Simulation summary

Formula  Symmetry  Method  Band gap's slope at 300 K (by thermal expansion) [meV/K]  Band gap's zero point shift (by thermal expansion) [meV]  Band gap's shift at 300 K (by thermal expansion) [meV]
chalcopyrite CuInS2  I-42d  DFT-r2SCAN  -0.10  -21  -39
MgCd7Te8  F-43m  DFT-r2SCAN  -0.05  -10  -17